r²SCAN gives WRh6Sb (P4/mmm) a W 5d PDOS per atom integrated over occupied states of 4.6, an occupied W 5d band center relative to the Fermi level of -3.72 eV, a Rh 4d PDOS per atom integrated over occupied states of 8.2, an occupied Rh 4d band center relative to the Fermi level of -3.08 eV, a Sb 5s PDOS per atom integrated over occupied states of 1.5 and an occupied Sb 5s band center relative to the Fermi level of -10.55 eV.

r²SCAN predicts that KYB12 (Fm-3m) has an Im ε$_{inter}$ at ħω = 0.5 eV of 0.01, an Im ε$_{inter}$ at ħω = 0.75 eV of 0.02, an Im ε$_{inter}$ at ħω = 1 eV of 0.04, an Im ε$_{inter}$ at ħω = 1.25 eV of 0.07, an Im ε$_{inter}$ at ħω = 1.5 eV of 0.12 and an Im ε$_{inter}$ at ħω = 2 eV of 0.91.

HSE gives RuCoNbSi$_2$ (#119) (remark: doubtful: the cells may be in different spin or electronic states, so their differences needn't come from the stated change; without LO-TO splitting) a highest Γ-point phonon frequency of 552 cm^-1.

r²SCAN+rVV10 gives KCdSbBr6 (P312) an energy above hull (E$_{hull}$) of 33 meV/atom, an atomization energy per atom of 2.62 eV atom⁻¹, a density of 4.04 g/cm^3 and a formation enthalpy with spin-orbit coupling of -1.063 eV atom⁻¹.

r²SCAN gives Sn$_3$PtBa(001) (#107) (terminated by Ba over Sn) a vacuum work function of 2.12 eV.

GW (G0W0@r²SCAN) gives CaPdF4 (I4/mcm) a computed energy gap of 4.91 eV.

r²SCAN predicts that Cu3CrTe4 (P-43m) has a density of 6.11 g/cm^3, an E$_{hull}$ (compound itself excluded from the hull) of 66 meV/atom, an atomization energy per atom of 3.19 eV atom⁻¹ and a DOS(E$_F$) of 0.28 per eV per atom.

GFN1-xTB (tight binding) predicts that PbSn$_2$Si$_5$ (#111) (-2.25% uniaxial deformation along [001], cell otherwise fixed) has a wavenumber of the lowest-lying optical phonon at the Brillouin zone centre (negative if imaginary) of 11.81 cm^-1.